Calculated properties

Ca4NiSn8 in Pmm2 by r2SCAN -> real part of the dielectric constant at a wavelength of 633 nm -12, imaginary part of the dielectric function at 633 nm 12
monoclinic Cu2InLa8 in No. 12 by r2SCAN -> real part of the dielectric constant at a wavelength of 633 nm -11, imaginary part of the dielectric function at 633 nm 23
cubic Au2NiZn in No. 225 by r2SCAN -> real part of the dielectric constant at a wavelength of 633 nm -8.5, imaginary part of the dielectric function at 633 nm 16
Rh2ZnB2 in I4/mmm by r2SCAN -> real part of the dielectric constant at a wavelength of 633 nm 11, imaginary part of the dielectric function at 633 nm 13
AuSb in Fm-3m by r2SCAN -> real part of the dielectric constant at a wavelength of 633 nm -23, imaginary part of the dielectric function at 633 nm 18
tetragonal Au4Cu4In in No. 87 by r2SCAN -> real part of the dielectric constant at a wavelength of 633 nm -11, imaginary part of the dielectric function at 633 nm 7.5
trigonal C3Ge2N3Zr8 in No. 164 by r2SCAN -> real part of the dielectric constant at a wavelength of 633 nm -4.5, imaginary part of the dielectric function at 633 nm 22
ErMg2 in P63/mmc by r2SCAN -> real part of the dielectric constant at a wavelength of 633 nm -3.7, imaginary part of the dielectric function at 633 nm 8.8